Calculated properties

1. Al5N3As2 (C2): PET-OMat-S+D3(BJ) (machine-learned potential) volume of the conventional unit cell 284.4 Å³, number of atoms in the cell 20
2. manganese oxide MnO (P63/mmc): r2SCAN+U volume of the conventional unit cell (Z = 4) 88.08 Å³
3. BaTe4O9 (C2/c): RPBE volume of the conventional unit cell 2212 Å³, number of formula units Z 8
4. VTi2Se4Te2 (C2/m): r2SCAN+rVV10 volume of the conventional unit cell (18 atoms) 421.2 Å³
5. Mg-Nb-Ir compound MgNbIr2 (I4/mmm): r²SCAN volume of the conventional unit cell (Z = 2) 123.6 Å³
6. thallium lead bromide TlPbBr3 (I4/mcm): r²SCAN volume of the conventional unit cell 761.6 Å³, number of formula units Z 4
7. yttrium bismuth telluride YBiTe3 (R-3m): r²SCAN volume of the conventional unit cell (hexagonal axes) 1092 Å³, number of formula units Z 6
8. Y-Ni compound YNi (Pm-3m): PET-OMat-S (machine-learned potential) volume of the conventional unit cell (2 atoms) 38.53 Å³
9. Zr-Nb-W compound ZrNb2W3 (P4/mmm): SCAN+rVV10 volume of the conventional unit cell 102.8 Å³, number of formula units Z 1
10. TaO2F (Imma): HSE volume of the conventional unit cell (16 atoms) 242.3 Å³
11. cubic SrTiO3 (Pm-3m): PET-OMAD-S+D3(BJ) (machine-learned potential) volume of the conventional unit cell 57.65 Å³, number of formula units Z 1
12. LiMgPdSn-type VFeCoSi: r²SCAN volume of the conventional unit cell 177.1 Å³, number of formula units Z 4, volume per atom 11.07 Å³
13. Ga4AlSbAs4 (Cm): MACE-MPA-0 (machine-learned potential) volume of the conventional unit cell 493.3 Å³, number of atoms in the cell 20, volume per atom 24.67 Å³
14. Cs2Pb2I3Cl2Br (Amm2): AM05 volume of the conventional unit cell (20 atoms) 856.6 Å³
15. Ca-Mg compound Ca3Mg4 (P63/m): GGA-PBEsol volume of the conventional unit cell 414.6 Å³, number of atoms in the cell 14
16. rubidium mercury uranium bromide Rb2Hg3UBr6 (C2/m): r2SCAN+rVV10 volume of the conventional unit cell (Z = 2) 913.4 Å³, volume per atom 38.06 Å³
17. Sc-Ir-Ga compound Sc3IrGa5 (P-62m): GGA-PBEsol volume of the conventional unit cell (9 atoms) 153.3 Å³
18. La-Be-Al compound LaBe2Al (R3m): GGA-PBEsol volume of the conventional unit cell (hexagonal axes) 213.1 Å³, number of atoms in the cell 12
19. SrSO (Imm2): GGA-PBEsol volume of the conventional unit cell (Z = 2) 122.5 Å³
20. Pb2CdS2Se (P-3m1): GGA-PBEsol volume of the conventional unit cell 146.5 Å³, number of formula units Z 1
21. titanium silicide TiSi (P4/mmm): r²SCAN volume of the conventional unit cell (Z = 3) 91.05 Å³, volume per atom 15.18 Å³
22. CdZnSSe (R3m): RPBE volume of the conventional unit cell (hexagonal axes) 307.2 Å³, number of formula units Z 3
23. KSbSe2 (P2/c): GGA-PBE (remark: doubtful: this method may have relaxed the cell to another structure than the given one) volume of the conventional unit cell (Z = 4) 554.3 Å³
24. zirconium titanium carbide Zr3Ti3C4 (C2): optPBE-vdW volume of the conventional unit cell (20 atoms) 278.7 Å³, volume per atom 13.94 Å³
25. sodium radium phosphide Na4RaP2 (R-3m): PET-MAD-S 1.6 (machine-learned potential) volume of the conventional unit cell (hexagonal axes) 551.8 Å³, number of atoms in the cell 21
26. alpha-Ta2C (P-3m1): r2SCAN0 volume of the conventional unit cell 40.95 Å³, number of atoms in the cell 3
27. PbHg4S5 (Imm2): HSE volume of the conventional unit cell (Z = 2) 553.4 Å³
28. Hf-Ti-In compound HfTiIn (P4/nmm): rev-vdW-DF2 volume of the conventional unit cell 128.7 Å³, number of formula units Z 2
29. Hg3STe2 (P-3m1): MACE-MPA-0 (machine-learned potential) volume of the conventional unit cell 162.1 Å³, number of atoms in the cell 6
30. zircon-type TmVO4: r²SCAN volume of the conventional unit cell 306.7 Å³, number of atoms in the cell 24, volume per atom 12.78 Å³
31. Ta-Mo-W-Co compound Ta6MoW4Co (Imm2): EAM (force field) volume of the conventional unit cell 396.4 Å³, number of formula units Z 2
32. Y-Zn-In compound Y2Zn7In (P-4m2): r²SCAN volume of the conventional unit cell 185.2 Å³, number of formula units Z 1